Cu2HgSiS4 in I-42m / r2SCAN+rVV10 / volume: 18.9 Å³ per atom